Computed values

When ordered Mg₀.₅Zn₀.₅S (space group P-4m2, no. 115) is calculated with AMSET without the carriers' screening of phonons (r²SCAN's bands fitted to HSE06's, with spin-orbit coupling), the relative contribution of polar optical phonons to hole scattering in the pure crystal at 900 K is 92 %, the ratio of the maximum p-type power factor along the best axis to the worst-axis power factor at the same carrier concentration (AMSET, 900 K) is 1.4, the p-type PF_max (AMSET, best axis, 900 K) is 16.7 μW/(cm K²), the p-type conductivity at p = 10¹⁹ cm⁻³ and 900 K (AMSET) is 4 S/cm and the μ_h (p = 10¹⁹ cm⁻³, 900 K, AMSET) is 3 cm² V⁻¹ s⁻¹.